r2SCAN predicts that AuSr$_{3}$LiO$_{6}$ [No. 167] has a minimum gold–oxygen bond distance d$_{min}$ of 2.01 Å, a minimum lithium–oxygen bond distance d$_{min}$ of 2.27 Å and a minimum strontium–oxygen bond distance d$_{min}$ of 2.47 Å. r2SCAN gives ScIrZnGa [F-43m] a volume-normalized absorption cross section of a small nanosphere in water (400–700 nm) of 15 μm²/μm³ and a volume-normalized absorption cross section of a small nanosphere in water (700–1350 nm) of 9.3 μm²/μm³. r2SCAN predicts that potassium yttrium pentafluoride [No. 62] has a phonon cut-off frequency ν$_{max}$ of 465 1/cm, an ω$_{LO}$,max at Γ of 465 1/cm, a phonon band centre of 218 1/cm, a Debye temperature Θ$_{D}$ based on the mean phonon frequency ⟨ω⟩ of 418 K, a largest frequency gap in the phonon band structure of 0 1/cm and a vibrational zero-point energy of 40.5 meV/atom. PBEsol+SOC gives the $\mathrm{Rh_{Mg}}$ defect (site 1 of 2) in magnesium orthosilicate [No. 164] (sublattice concentration 1/12) a total spin moment per cell of 1.009 Bohr magnetons, a largest local spin magnetic moment μ$_{spin}$ of 0.823 Bohr magnetons and a maximum absolute local orbital moment of 0.011 Bohr magnetons. r²SCAN+U predicts that V$_{2}$TiO$_{6}$ [No. 43] has a ΔE$_{f}$ of -2.71 eV atom⁻¹. r2SCAN predicts that BiAg$_{2}$SbSe$_{4}$ [No. 119] has a mean Bader basin volume V$_{Bader}$ of Ag of 20.3 Å^3, a mean Bader basin volume V$_{Bader}$ of Bi of 23.0 Å^3, a mean Bader basin volume V$_{Bader}$ of Sb of 22.5 Å^3 and a mean Bader basin volume V$_{Bader}$ of Se of 27.3 Å^3. r²SCAN with spin–orbit coupling gives holes in AgZnGaTe3 [Cm] (remark: The undoped crystal's own electrons and holes change the coefficient by 10 μV/K or more up to 10¹⁸ per cm³ at 600 K and up to 10¹⁹ at 900 K, and the second set's often at heavier doping and lower temperature too. Those values, of which some even have their sign reversed, hang on the gap, and on giving electrons and holes the same relaxation time. r2SCAN usually makes a gap too narrow. HSE06 gives these bands a gap of 0.83 eV) a thermopower S with 1e+18 carriers/cm³ at 600 K of 418 μV/K, a thermopower S with 1e+19 carriers/cm³ at 600 K of 361 μV/K, a thermopower S with 1e+20 carriers/cm³ at 600 K of 185 μV/K and a thermopower S with 1e+21 carriers/cm³ at 600 K of 50 μV/K. r²SCAN+rVV10 predicts that sodium orthovanadate [No. 31] has a magnetic moment per atom of 0.00 μ_B/atom. r2SCAN gives the (112) surface of Cu3Si [I4/mmm] (ending in Cu3Si over Cu3Si) a displacement of surface copper atoms away from the middle of the slab of 0.03 Å and a displacement of surface silicon atoms away from the middle of the slab of 0.04 Å. r2SCAN predicts that Li6WN4 [P42/nmc] has a square root of the per-axis mean-square displacement (MSD) of Li at 298 K of 0.100 Å, a square root of the per-axis mean-square displacement (MSD) of W at 298 K of 0.054 Å and a square root of the per-axis mean-square displacement (MSD) of N at 298 K of 0.075 Å. BEEF-vdW predicts that indium monotelluride-II (remark: the same as its TO mode, since it is a metal in this method) has a zone-center LO phonon frequency of 68.9 1/cm. r²SCAN+rVV10 with HSE06 band edges predicts that the $\mathrm{Sb_{Ga}}$ defect in Al$_{2}$GaSb$_{3}$ [No. 9] (at the allowed chemical potentials that minimize its formation energy) (remark: further charges may be stable) has a formation energy for E$_{F}$ in the middle of the band gap of 1.76 eV. r²SCAN with spin–orbit coupling gives RhPt2 [Immm] a μ₀H_a of 13 T, a magnetic hardness parameter of 3.62, a theoretical (BH)_max of 52 kJ/m³ and a spin magnetization of 0.51 T. r²SCAN+rVV10 gives Sn$_{3}$La$_{8}$Sb$_{3}$ [No. 5] a G of 28.2 GPa, a Young's modulus E of 71.8 GPa, a Poisson coefficient of 0.27, a density ρ of 6.59 g/cm^3, a hydrostatic bulk modulus of 52.7 GPa and a universal anisotropic index of 0.21. r2SCAN predicts that titanium monosulfide [No. 194] has a root-mean-square displacement of titanium along the c axis at 298 K of 0.057 Å, a root mean square atomic displacement (Ti, ⊥ c, 298 K) of 0.077 Å, a root-mean-square displacement of sulfur along the c axis at 298 K of 0.066 Å and a root mean square atomic displacement (S, ⊥ c, 298 K) of 0.063 Å. r2SCAN predicts that a neutral Zn vacancy in ZnAlPS [R3m] (Zn-rich) has a defect formation enthalpy ΔH$_{f}$ of 3.62 eV. HSE06 with spin–orbit coupling gives electrons in AlAgTeSe [No. 9] a thermopower S with 1e+18 carriers/cm³ at 300 K of -256 μV/K, a thermopower S with 1e+19 carriers/cm³ at 300 K of -95 μV/K and a thermopower S with 1e+20 carriers/cm³ at 300 K of -25 μV/K. PET-MAD-S 1.6 (machine-learned potential) gives WNb$_{3}$Ta$_{4}$ [No. 123] (uniaxial [100] strain of -0.8%) an atomic volume of 17.8 Å³/atom. r2SCAN predicts that BaCu3Sb2 [C2/m] has a density of states at the Fermi level with spin-orbit coupling of 0.27 per eV per atom. HSE06 predicts that AgPt$_{2}$LaSi$_{2}$ [No. 164] (remark: doubtful: it includes the strain energy of another functional's geometry) has a ΔE$_{f}$ of -0.85 eV atom⁻¹. HSE06 gives AlAg$_{2}$F$_{6}$ [No. 14] a calculated E$_{g}$ (one spin channel) of 5.29 eV. r²SCAN+U predicts that Fe2PdO5 [C2/c] has an E$_{hull}$ of 4 meV/atom and a density ρ of 5.84 g/cm^3. r2SCAN predicts that Ir$_{3}$Fe [No. 12] has a calculated energy gap including spin-orbit interaction of 0.00 eV. r²SCAN+U predicts that FeSb$_{4}$O$_{12}$ [No. 1] has a ΔE$_{f}$ of -1.42 eV atom⁻¹. r²SCAN+rVV10 predicts that Ba$_{6}$Sb$_{2}$I$_{3}$Cl [No. 12] has an atomic volume of 41.6 Å³/atom. r2SCAN gives Ta4Nb2Sn3C3 [C2/c] an electric field gradient V$_{zz}$ at Nb of 1.78 ×10²¹ V/m², a Nb-site field-gradient asymmetry parameter of 0.56, a Nb quadrupolar coupling constant C$_{Q}$ (absolute value) of 13.8 MHz and a highest ν$_{NQR}$(Nb) of 2.24 MHz. LDA gives BiAuCs$_{2}$ [No. 63] a hole conductivity effective mass (directional harmonic mean) of 1.074 m_e. r2SCAN predicts that ZrNbCu2Si4 [P4mm] has an ε″ (interband, 3 eV) of 18 and an ε″ (interband, 5 eV) of 13. r2SCAN predicts that SrCaCr2O8 [I-4m2] (at 300 K) has a ρc_v of 2.10 MJ/(m³ K). r2SCAN gives the (321) facet of Ga$_{3}$Nb$_{5}$ [No. 140] a work function of 4.13 eV. r²SCAN+rVV10 predicts that SrSb$_{2}$F$_{12}$ [No. 5] has an E$_{exf}$ of 13.0 meV/Å^2, an exfoliation energy per atom of 20 meV/atom and an ionisation energy of the monolayer of 11.23 eV. r²SCAN shifted to the HSE06 gap predicts that K2Os(NO)(NO2)2Cl3 [P21/m] has an energy at which direct absorption first reaches 1 per micrometre of 3.78 eV, a calculated absorption onset relative to the band gap of 0.11 eV, an energy at which direct absorption first reaches 10 per micrometre of 4.39 eV, a direct contribution to the absorption coefficient at 589 nm of 0.00 per μm and a maximum theoretical PV efficiency for a 0.5-micrometer-thick absorber (direct absorption only) of 0.3 %.